First-principles data

r2SCAN run on YAg2F5 in Pnma finished: convex hull distance ΔE_hull = 37 meV per atom, cohesive energy (E_coh) = 4.57 eV atom⁻¹, theoretical density = 6.00 g/cm^3